DFT results

MoGa$_2$CaO$_6$ in C2/c, No. 15; r²SCAN+U; elastic constant (C44) 75.8 GPa; elastic constant (C55) 63.9 GPa; elastic constant (C66) 27.2 GPa; elastic constant (C15) -2.1 GPa; elastic constant (C25) 2.6 GPa; elastic constant (C35) 0.6 GPa
WTaSi$_4$ in C2/m, No. 12; DFT (r2SCAN); elastic constant (C44) 216 GPa; elastic constant (C55) 194 GPa; elastic constant (C66) 215 GPa; elastic constant (C15) 1.0 GPa; elastic constant (C25) -16.7 GPa; elastic constant (C35) 53.6 GPa
Sc$_4$GeBiSe$_2$ in P2/m, No. 10; DFT (r2SCAN); elastic constant (C11) 136 GPa; elastic constant (C12) 41.4 GPa; elastic constant (C13) 48.6 GPa; elastic constant (C22) 136 GPa; elastic constant (C23) 52.1 GPa; elastic constant (C33) 128 GPa
Zn$_{10}$LaCa in Pmmm, No. 47; DFT (r2SCAN); elastic constant (C11) 166 GPa; elastic constant (C12) 48.6 GPa; elastic constant (C13) 40.5 GPa; elastic constant (C22) 121 GPa; elastic constant (C23) 50.2 GPa; elastic constant (C33) 129 GPa
BaBiO(AsO4) in P-1; DFT (r2SCAN); elastic constant (C11) 57.2 GPa; elastic constant (C12) 26.4 GPa; elastic constant (C13) 22.1 GPa; elastic constant (C22) 98.8 GPa; elastic constant (C23) 16.1 GPa; elastic constant (C33) 70.4 GPa
Y2SnS4 in C2/m; r²SCAN+rVV10; elastic constant (C44) 27.2 GPa; elastic constant (C55) 27.0 GPa; elastic constant (C66) 23.4 GPa; elastic constant (C15) 0.2 GPa; elastic constant (C25) -2.8 GPa; elastic constant (C35) 0.0 GPa
Dy2Te4SO14 in P-1; DFT (r2SCAN); elastic constant (C11) 167 GPa; elastic constant (C12) 27.6 GPa; elastic constant (C13) 21.9 GPa; elastic constant (C22) 74.1 GPa; elastic constant (C23) 43.2 GPa; elastic constant (C33) 92.9 GPa
epsilon-Fe$_2$O$_3$; r²SCAN+U and HSE06; elastic constant (C44) 67.4 GPa; elastic constant (C55) 50.9 GPa; elastic constant (C66) 81.4 GPa